Simulation summary

r2SCAN+rVV10 gives barium palladium arsenide (Ba3Pd2As2) (Immm) a bulk modulus of 46 GPa.
r2SCAN+rVV10, against HSE06's band edges predicts that palladium substituting for silver in Ag3AlSb2S6 (R-3) has a defect's acceptor level, above the valence-band top of 0.39 eV, a defect's deepest level, from the nearer band edge of 0.39 eV, a peak energy of the acceptor's emission of 1.44 eV and a defect's classical barrier to capture of 3.52 eV.
DFT (r2SCAN) predicts that strontium aluminum oxide (SrAl2O4) (Ama2) has an electron mass (along c) of 0.45 m_e, an electron mass (along a) of 0.47 m_e and an electron mass (along b) of 0.48 m_e.
r2SCAN+rVV10 gives C15H11I2MnN3 (C2/c) an electrons per atom (filled shells, Mn 3d) of 5.3, a band centre from the valence band top (filled shells, Mn 3d) of -2.22 eV, an electrons per atom (filled shells, C 2p) of 2.6, a band centre from the valence band top (filled shells, C 2p) of -5.90 eV, an electrons per atom (filled shells, N 2p) of 3.4 and a band centre from the valence band top (filled shells, N 2p) of -5.29 eV.
r2SCAN+rVV10 gives rubidium potassium calcium antimonide (RbKCa2Sb2) (P4mm) an energy above hull of 8 meV/atom, a cohesive energy of 2.94 eV/atom, a density of 3.15 g/cm³ and a formation energy with spin-orbit coupling of -0.981 eV/atom.
r2SCAN with spin–orbit coupling gives C16H13N3O3 (R3) a valence spin splitting of 2 meV and a conduction spin splitting of 1 meV.
r2SCAN+U shifted to the HSE06 gap gives CeInCl4 (C2/c) a refractive index at 589 nm (nearly perpendicular to the ab plane) of 1.77, a refractive index at 589 nm (along b) of 1.78 and a refractive index at 589 nm (at 4° from a) of 1.81.
r2SCAN+rVV10 predicts that rubidium molybdenum sulfide (Rb2MoS4) (Pnma) (T/K = 300) has a lattice thermal conductivity within one 100 nm grain (a) of 0.40 W/(m K), a lattice thermal conductivity within one 100 nm grain (b) of 0.50 W/(m K) and a lattice thermal conductivity within one 100 nm grain (c) of 0.33 W/(m K).
hybrid DFT (HSE06) gives C9H9NO4 (P-1) a theoretical band gap of 3.55 eV.
PBEsol+DMFT gives Fe5Co6In intermetallic (Immm) (under biaxial strain of +1.6% in the (001) plane, other dimensions fixed) a largest lasting moment of a d shell in the paramagnet of 2.505 μB and a largest instantaneous moment of a d shell of 2.732 μB.
PBEsol with the coupling to phonons predicts that Nb4C3N (R-3m) has a Sommerfeld coefficient γ of 13.56 mJ/(mol K²).
HSE06+BSE gives CO2-III (at 2 GPa) a binding energy of the lowest direct exciton of 4.703 eV and a refractive index at 589 nm with excitons of 1.560. In the lab, CO2 (solid, Pa-3) at ambient pressure shows a refractive index of 1.41 (at 589 nm).
r2SCAN+rVV10 predicts that As and Sb on each other's sites in Sb2AsS2 (C2/m) (charge: 0) has an energy to exchange two nearby atoms of 0.29 eV.
DFT (r2SCAN) predicts that K2PO3F (Pnma) has a highest polar longitudinal frequency of 1231 cm-1.
r2SCAN+rVV10 predicts that yttrium magnesium telluride (Y6MgTe8) (Fm-3m) has a volume of 30.5 Å³ per atom.
r2SCAN, of the electrons alone, at long wavelengths gives calcium hafnium zirconium oxide (Ca3HfZrO7) (P2_1) a birefringence of 0.019 and a refractive index of 1.982.